First-principles data

[PBEsol] InZr3C2 MAX phase: unit cell volume (Z = 2) = 193.5 Å³